Simulation summary

[DFT-r2SCAN] SnAl12Mg16 in Cm: occupation n_3p per Al atom = 3.0, occupied Al 3p band centre relative to EF = -3.31 eV, occupation n_5s per Sn atom = 1.6, occupied Sn 5s band centre relative to EF = -7.35 eV, occupation n_5p per Sn atom = 3.3, occupied Sn 5p band centre relative to EF = -3.45 eV
[DFT-r2SCAN] PbCs in I41/acd: occupation n_5p per Cs atom = 6.0, centre of gravity of the occupied Cs 5p states with respect to the top of the valence band = -10.20 eV, occupation n_6s per Pb atom = 1.7, centre of gravity of the occupied Pb 6s states with respect to the top of the valence band = -7.61 eV, occupation n_6p per Pb atom = 2.9, centre of gravity of the occupied Pb 6p states with respect to the top of the valence band = -1.10 eV
[r2SCAN+rVV10] C10H6Br2Cl4CuN2 in C2/c: occupation n_3d per Cu atom = 9.3, centre of gravity of the occupied Cu 3d states with respect to the top of the valence band = -2.10 eV, occupation n_2p per C atom = 2.7, centre of gravity of the occupied C 2p states with respect to the top of the valence band = -5.40 eV, occupation n_2p per N atom = 3.5, centre of gravity of the occupied N 2p states with respect to the top of the valence band = -5.30 eV
[DFT-r2SCAN] HgRu2Ce6 in C2/m: occupation n_5d per Hg atom = 9.8, occupied Hg 5d band centre relative to EF = -7.54 eV